Crystal  Space group  Case  Functional  Excess of the least direct gap over the band gap in PBEsol-1/2 on S 3p, Se 4p and Te 5p [eV]
Mg4TeSe2S  R-3m  shells: S 3p Se 4p Te 5p  PBEsol-1/2 on S 3p, Se 4p and Te 5p  0.65